P-43m Cu3TaTe4(110) on Pm-3m CsCl(110) | r²SCAN+rVV10 with HSE06 band edges | valence offset (film less substrate) 2.83 eV | conduction offset (film less substrate) -2.12 eV
orthorhombic P2O5 (100)/orthorhombic GeAsSe (001) interface | r²SCAN+rVV10 with HSE06 band edges | valence offset (film less substrate) -4.73 eV | conduction offset (film less substrate) 0.60 eV
Pmn21 Ag3PS4(100) on Imm2 SrSi6N8(100) | r²SCAN+rVV10 with HSE06 band edges | valence offset (film less substrate) 0.90 eV | conduction offset (film less substrate) -1.24 eV
cubic Mg2Ge (110)/orthorhombic Ba2ZnAs2 (010) interface | r²SCAN+rVV10 with HSE06 band edges | valence offset (film less substrate) 0.43 eV | conduction offset (film less substrate) -0.27 eV